Calculated properties

| formula | space group | theory | remark | result |
|---|---|---|---|---|
| trigonal MoN2Ti | P-3m1, #164 | PET-OMat-S (machine-learned potential) | - | unit cell volume (Z = 1) 39.67 Å³; volume per atom 9.918 Å³ |
| zinc-blende InP | F-43m | PET-MAD-S 1.6 (machine-learned potential) | - | unit cell volume 205.8 Å³; number of formula units Z 4 |
| AgCuAl2 | P63mc | HSE12s | - | unit cell volume (8 atoms) 125.3 Å³ |
| Hf3Mn2In | Cmmm | PBEsol | - | unit cell volume (12 atoms) 205.4 Å³ |
| cubic AgGaZn4 | F-43m, #216 | r2SCAN | - | unit cell volume (Z = 4) 372.7 Å³; volume per atom 15.53 Å³ |
| Rb3V2F7 | I4/mmm | r2SCAN+U | - | unit cell volume (24 atoms) 388.3 Å³ |
| tetragonal indium metal (In) | I41/amd, #141 | r2SCAN | - | unit cell volume 109.7 Å³; number of atoms in the cell 4 |
| Cs4CdAs2 | R-3m | PET-OMAD-S+D3(BJ) (machine-learned potential) | - | unit cell volume (hexagonal axes) 901.8 Å³; number of atoms in the cell 21; volume per atom 42.94 Å³ |
| NiCo2Pt | P4/mmm | HSE06 | - | unit cell volume 51.72 Å³; number of atoms in the cell 4; volume per atom 12.93 Å³ |
| monoclinic Ba2O12PbSrTi4 | Cm, #8 | PBEsol+U | doubtful | unit cell volume (40 atoms) 499.5 Å³ |
| cubic O8TiZr3 | Pm-3m, #221 | MACE-MPA-0 (machine-learned potential) | - | unit cell volume 131.6 Å³; number of formula units Z 1 |
| CuAgAl2S4 | I-4 | PBE | - | unit cell volume (Z = 2) 322.3 Å³ |